Computed values

Formula & Space group & Theory & Net magnetic moment [μB per formula unit] \\
\hline
tetragonal LiCuBe & P4/nmm & DFT (r2SCAN) & 0.00 \\
rhombohedral Ti2CoAl3 & R-3m & DFT (r2SCAN) & 2.7 \\